DFT results

1. AgAu5Sb6 [C2/m]: r²SCAN V/N 23.3 A^3/atom
2. tetragonal Ag2CuSbS4 [I-42m]: r²SCAN (remark: without LO-TO splitting) highest Γ-point phonon frequency 327 cm-1